Calculations on interstitial H in AgCu2TaSe4 in P-42m with r2SCAN+rVV10 with HSE06 band edges yield a trap level E$_t$ − E$_v$ (+1/0) of 0.82 eV, a trap depth E$_c$ − E$_t$ (+1/0) of 1.49 eV, a trap level E$_t$ − E$_v$ (0/-1) of 1.28 eV and a trap depth E$_c$ − E$_t$ (0/-1) of 1.03 eV.
With HSE06, we obtain for Zn on Te's site in ZnBeTe2 in Pmn21 (site 2a at 0 0.86 0.23) a trap level E$_t$ − E$_v$ (-1/-2) of 1.85 eV and a trap depth E$_c$ − E$_t$ (-1/-2) of 0.78 eV.
With r2SCAN, we obtain for the phosphorus–vacancy pair ($\mathrm{P_{Ge}}$–$\mathrm{Vac_{Ge}}$) in alpha-Ge a trap level E$_t$ − E$_v$ (0/-1) of 0.05 eV, a trap level E$_t$ − E$_v$ (-1/-2) of 0.26 eV and a trap level E$_t$ − E$_v$ (-2/-3) of 0.47 eV.
With HSE06, we obtain for strontium on the zirconium site in Sr$_6$ZrO$_8$ in Fm$\bar{3}$m a trap level E$_t$ − E$_v$ (0/-1) of 0.84 eV, a trap depth E$_c$ − E$_t$ (0/-1) of 4.46 eV, a trap level E$_t$ − E$_v$ (-1/-2) of 1.37 eV and a trap depth E$_c$ − E$_t$ (-1/-2) of 3.93 eV.
With r2SCAN with HSE06 band edges, we obtain for interstitial strontium in Ruddlesden–Popper Sr$_3$Ti$_2$O$_7$ in I4/mmm (remark: further charges may be stable) a trap level E$_t$ − E$_v$ (+2/+1) of 3.43 eV, a trap depth E$_c$ − E$_t$ (+2/+1) of 0.00 eV, a trap level E$_t$ − E$_v$ (+1/0) of 3.44 eV and a trap depth E$_c$ − E$_t$ (+1/0) of 0.00 eV.
With HSE06, we obtain for interstitial H in Li2HfO3 in C2/c a trap level E$_t$ − E$_v$ (+1/-1) of 4.56 eV and a trap depth E$_c$ − E$_t$ (+1/-1) of 1.46 eV.
Calculations on Ba on Cs's site in Cs4Mg3H10 in Cmce (site 8f at 0 0.05 0.36) with HSE06 (remark: further charges may be stable) yield a trap level E$_t$ − E$_v$ (+1/0) of 3.90 eV and a trap depth E$_c$ − E$_t$ (+1/0) of 0.37 eV.
Calculations on Nb on Zr's site in Sr2ZrO4 in Pbam with HSE06 yield a trap level E$_t$ − E$_v$ (+1/0) of 3.72 eV, a trap depth E$_c$ − E$_t$ (+1/0) of 1.39 eV, a trap level E$_t$ − E$_v$ (0/-1) of 4.94 eV and a trap depth E$_c$ − E$_t$ (0/-1) of 0.17 eV.
Calculations on a tantalum-for-tungsten substitution in Li$_4$WO$_5$ in P$\bar{1}$ with HSE06 yield a trap level E$_t$ − E$_v$ (0/-1) of 0.97 eV and a trap depth E$_c$ − E$_t$ (0/-1) of 4.09 eV.
Calculations on a chlorine-for-oxygen substitution in Cd$_2$(SO$_4$)(OH)$_2$ in C2/c (site 8f at 0.18 0.13 0.8) with HSE06 yield a trap level E$_t$ − E$_v$ (+1/-1) of 3.96 eV and a trap depth E$_c$ − E$_t$ (+1/-1) of 0.61 eV.
Calculations on F on O's site in O1-NiO2 in P-3m1 with r2SCAN+rVV10 with HSE06 band edges yield a trap level E$_t$ − E$_v$ (+1/0) of 1.47 eV, a trap depth E$_c$ − E$_t$ (+1/0) of 1.01 eV, a trap level E$_t$ − E$_v$ (0/-1) of 1.90 eV and a trap depth E$_c$ − E$_t$ (0/-1) of 0.58 eV.
Calculations on interstitial ruthenium in 4H-SiC with r2SCAN with HSE06 band edges yield a trap level E$_t$ − E$_v$ (+2/+1) of 2.20 eV, a trap depth E$_c$ − E$_t$ (+2/+1) of 0.94 eV, a trap level E$_t$ − E$_v$ (+1/0) of 2.22 eV, a trap depth E$_c$ − E$_t$ (+1/0) of 0.92 eV, a trap level E$_t$ − E$_v$ (0/-1) of 2.23 eV and a trap depth E$_c$ − E$_t$ (0/-1) of 0.91 eV.
With DD-RSH-CAM, we obtain for Al on Si's site in orthorhombic Sr2Si in Pnma a trap level E$_t$ − E$_v$ (+1/0) of 0.15 eV, a trap depth E$_c$ − E$_t$ (+1/0) of 0.61 eV, a trap level E$_t$ − E$_v$ (0/-1) of 0.49 eV and a trap depth E$_c$ − E$_t$ (0/-1) of 0.27 eV.
With r2SCAN with HSE06 band edges, we obtain for silver on the mercury site in AgCuHgSiSe$_4$ in I$\bar{4}$ a trap level E$_t$ − E$_v$ (0/-1) of 0.04 eV and a trap depth E$_c$ − E$_t$ (0/-1) of 0.81 eV.
Calculations on a terbium vacancy defect in tetragonal TbPO$_4$ with r2SCAN with HSE06 band edges (remark: 4f levels left out) yield a trap level E$_t$ − E$_v$ (-2/-3) of 2.57 eV and a trap depth E$_c$ − E$_t$ (-2/-3) of 5.31 eV.
Calculations on interstitial hydrogen in Th$_2$O(PO$_4$)$_2$ in Cmce with r2SCAN with HSE06 band edges yield a trap level E$_t$ − E$_v$ (+1/-1) of 4.47 eV and a trap depth E$_c$ − E$_t$ (+1/-1) of 2.48 eV.
Calculations on N on O's site in CaMgSi2O6 in C2/c (site 8f at 0.15 0.49 0.43) with DD-RSH-CAM yield a trap level E$_t$ − E$_v$ (+1/0) of 3.23 eV, a trap depth E$_c$ − E$_t$ (+1/0) of 5.82 eV, a trap level E$_t$ − E$_v$ (0/-1) of 4.85 eV and a trap depth E$_c$ − E$_t$ (0/-1) of 4.19 eV.
Calculations on a nitrogen vacancy defect in Ba$_2$MgC$_6$O$_6$N$_6$ in R$\bar{3}$ with DD-RSH-CAM (remark: further charges may be stable) yield a trap level E$_t$ − E$_v$ (+1/0) of 4.12 eV, a trap depth E$_c$ − E$_t$ (+1/0) of 3.24 eV, a trap level E$_t$ − E$_v$ (0/-1) of 5.14 eV and a trap depth E$_c$ − E$_t$ (0/-1) of 2.22 eV.
With r2SCAN+rVV10 with HSE06 band edges, we obtain for tellurium on the aluminum site in chalcopyrite CuAlTe$_2$ a trap level E$_t$ − E$_v$ (-2/-3) of 1.79 eV and a trap depth E$_c$ − E$_t$ (-2/-3) of 0.47 eV.
Calculations on a holmium-for-mercury substitution in ordered Mg$_{0.25}$Hg$_{0.25}$Cd$_{0.5}$Se in I$\bar{4}$2m with HSE06 (remark: 4f levels left out) yield a trap level E$_t$ − E$_v$ (+1/0) of 1.59 eV and a trap depth E$_c$ − E$_t$ (+1/0) of 0.01 eV.
Calculations on W on Nb's site in Ba3MgNb2O9 in P-3m1 with HSE06 yield a trap level E$_t$ − E$_v$ (+1/0) of 3.65 eV, a trap depth E$_c$ − E$_t$ (+1/0) of 0.62 eV, a trap level E$_t$ − E$_v$ (0/-1) of 4.23 eV and a trap depth E$_c$ − E$_t$ (0/-1) of 0.05 eV.
With r2SCAN with HSE06 band edges, we obtain for a sulfur vacancy defect in KAuS$_5$ in Ibam (site 16k at 0.21 0.18 0.11) (remark: further charges may be stable; From another starting structure this defect rearranged the whole cell, so a lower form exists, its energies are upper limits, and its levels may be wrong) a trap level E$_t$ − E$_v$ (+1/0) of 0.23 eV and a trap depth E$_c$ − E$_t$ (+1/0) of 2.38 eV.
Calculations on a holmium-for-barium substitution in Ba(PF$_6$)F in P$\bar{1}$ with HSE06 (remark: 4f levels left out) yield a trap level E$_t$ − E$_v$ (+1/-1) of 5.62 eV and a trap depth E$_c$ − E$_t$ (+1/-1) of 3.07 eV.
Calculations on a nitrogen-for-germanium substitution in ordered Ge$_{0.25}$Si$_{0.75}$ in P$\bar{4}$m2 with r2SCAN with HSE06 band edges yield a trap level E$_t$ − E$_v$ (+1/0) of 0.23 eV, a trap depth E$_c$ − E$_t$ (+1/0) of 0.69 eV, a trap level E$_t$ − E$_v$ (0/-1) of 0.81 eV and a trap depth E$_c$ − E$_t$ (0/-1) of 0.11 eV.
With r2SCAN with HSE06 band edges, we obtain for Na on Zn's site in NaZnPO4 in P21/c (remark: further charges may be stable) a trap level E$_t$ − E$_v$ (0/-1) of 1.93 eV and a trap depth E$_c$ − E$_t$ (0/-1) of 3.94 eV.
Calculations on a carbon-for-antimony substitution in CdGa$_4$Sb$_4$Se in R3m (site 3a at 0 0 0.75) with r2SCAN+rVV10 with HSE06 band edges yield a trap level E$_t$ − E$_v$ (0/-1) of 0.03 eV and a trap depth E$_c$ − E$_t$ (0/-1) of 0.77 eV.
With r2SCAN with HSE06 band edges, we obtain for a fluorine-for-oxygen substitution in KH$_3$Se$_2$O$_8$ in P2$_1$/c (site 4e at 0.38 0.22 0.88) a trap level E$_t$ − E$_v$ (0/-1) of 2.80 eV and a trap depth E$_c$ − E$_t$ (0/-1) of 3.03 eV.
With HSE06, we obtain for nitrogen on the aluminum site in beta-Ca$_3$Al$_2$N$_4$ a trap level E$_t$ − E$_v$ (+2/+1) of 1.28 eV, a trap depth E$_c$ − E$_t$ (+2/+1) of 2.46 eV, a trap level E$_t$ − E$_v$ (+1/0) of 1.47 eV, a trap depth E$_c$ − E$_t$ (+1/0) of 2.28 eV, a trap level E$_t$ − E$_v$ (0/-1) of 1.83 eV and a trap depth E$_c$ − E$_t$ (0/-1) of 1.92 eV.
Calculations on a neodymium dopant on a barium site (Nd_Ba) in rhombohedral barium hexafluorostannate in R-3, no. 148 with HSE06 (remark: 4f levels left out) yield a trap level E$_t$ − E$_v$ (+1/-1) of 6.28 eV and a trap depth E$_c$ − E$_t$ (+1/-1) of 1.57 eV.
Calculations on Si vacancy in SrTiSiO5 in C2/c with HSE06 yield a trap level E$_t$ − E$_v$ (+1/-2) of 2.03 eV, a trap depth E$_c$ − E$_t$ (+1/-2) of 2.49 eV, a trap level E$_t$ − E$_v$ (-2/-4) of 2.20 eV and a trap depth E$_c$ − E$_t$ (-2/-4) of 2.32 eV.
With r2SCAN, we obtain for the sulfur-vacancy pair ($\mathrm{S_{O}}$–$\mathrm{Vac_{O}}$) in monoclinic HfO$_2$ in P2$_1$/c (remark: S_O–v_O(+6) is lower with its parts further apart; S_O–v_O(+6) has rearranged away from the named sites; S_O–v_O(+6) may not be converged; the host may rearrange around S_O–v_O(+6); a level of S_O–v_O may be missing) a trap level E$_t$ − E$_v$ (+6/+4) of -0.09 eV.
Calculations on a silicon-for-aluminum substitution in orthorhombic AgAlO$_2$ with DD-RSH-CAM yield a trap level E$_t$ − E$_v$ (+1/0) of 3.82 eV and a trap depth E$_c$ − E$_t$ (+1/0) of 0.07 eV.